First-principles data

Q: What does PBE+D3(BJ) give for Mo3ReS5Se3 in Pm?
A: The cell volume (Z = 1) is 217.1 Å³.

Task: estimate the PET-MAD-S 1.6 (machine-learned potential) result for alpha-CsPbI3 in Pm-3m.
Answer: unit cell volume (Z = 1) 255.7 Å³

Q: What does r²SCAN give for barium chromate in I41/a?
A: The conventional cell volume (Z = 4) is 375.6 Å³ and the volume per atom is 15.65 Å³.

Task: estimate the r²SCAN result for Y2CuZn2 in Immm.
Answer: unit cell volume 203.5 Å³, number of atoms in the cell 10 and volume per atom 20.35 Å³